Calculated properties

| crystal | space group | functional | p-type Fermi surface complexity factor calculated with the HSE06 hybrid functional | mh* in the lightest direction (HSE06) [m_e] | HSE06-calculated hole mass mh along the highest-mass direction [m_e] | smallest HSE06-calculated vertical energy distance from the hole band to the next band near the VB edge [eV] | assured p-type complexity factor at the HSE06 level | assured hole density-of-states effective mass (HSE06) [m_e] |
|---|---|---|---|---|---|---|---|---|
| BiGa2S4 | P4/nnc, tetragonal | hybrid DFT (HSE06) | 2.0 | 1.87 | 5.81 | 0.00 | 1.9 | 3.68 |
| AlNOZn | Pmc21, orthorhombic | hybrid DFT (HSE06) | 1.8 | 0.85 | 1.49 | 0.21 | 1.0 | 1.04 |